First-principles data

Compound	Symmetry	Case	Functional	Result
Co4PtNi	P6/mmm	at 9 GPa	EAM (force field)	lowest optical phonon frequency at Γ (imaginary shown as negative) -100.8 cm^-1
LaLiO$_{2}$	P6$_{3}$/mmc	-	r²SCAN	lowest optical phonon frequency at Γ (imaginary shown as negative) 21.30 cm^-1; mean clamped-ion dielectric constant 3.322; direction-averaged n(0) 1.823; birefringence (n$_{e}$ − n$_{o}$) -0.256
Cu$_{4}$Hg$_{2}$SiGeS$_{8}$	Pm	ε = +1% along [100], all other strain components zero	GGA-PBEsol	lowest optical phonon frequency at Γ (imaginary shown as negative) 33.89 cm^-1
NbWSSe$_{3}$	P3m1	-	r2SCAN+D3(BJ)	lowest optical phonon frequency at Γ (imaginary shown as negative) 22.62 cm^-1